Computed values

ordered GeTe₀.₅Se₀.₂₅S₀.₂₅ in Fmm2 / r²SCAN+rVV10 / electronic DOS at the Fermi energy: 0.004 per eV per atom
HfNiZn2 in Cmcm / DFT (r2SCAN) / electronic DOS at the Fermi energy: 0.52 per eV per atom
FeNi₁₄Zn in Amm2 / DFT (r2SCAN) / electronic DOS at the Fermi energy: 1.05 per eV per atom
VCo₂Rh in P4/mmm / DFT (r2SCAN) / electronic DOS at the Fermi energy: 0.58 per eV per atom
CrTa4Se4 in Pbam / r²SCAN+rVV10 / electronic DOS at the Fermi energy: 0.17 per eV per atom
Mn2NiPd6 in Fmmm / DFT (r2SCAN) / electronic DOS at the Fermi energy: 0.68 per eV per atom
MgRhPdSb in F-43m / DFT (r2SCAN) / electronic DOS at the Fermi energy: 0.60 per eV per atom
CaGeSi in R-3m / DFT (r2SCAN) / electronic DOS at the Fermi energy: 0.17 per eV per atom
Y₂RuIr₃Si₄ in P-4m2 / DFT (r2SCAN) / electronic DOS at the Fermi energy: 0.43 per eV per atom
ZrIr2 in Fd-3m / DFT (r2SCAN) / electronic DOS at the Fermi energy: 0.88 per eV per atom
Sc₂FeAl in P4/mmm / DFT (r2SCAN) / electronic DOS at the Fermi energy: 0.75 per eV per atom
Sc2Ni8P in Amm2 / DFT (r2SCAN) / electronic DOS at the Fermi energy: 0.69 per eV per atom
LaAu₈Al₂ in P-1 / DFT (r2SCAN) / electronic DOS at the Fermi energy: 0.31 per eV per atom
La₆CoTe₂ in P-62m / r²SCAN+rVV10 / electronic DOS at the Fermi energy: 0.77 per eV per atom
Sc4Ru2Cu in R-3m / DFT (r2SCAN) / electronic DOS at the Fermi energy: 0.68 per eV per atom
In2Se in Pnnm / r²SCAN+rVV10 / electronic DOS at the Fermi energy: 0.33 per eV per atom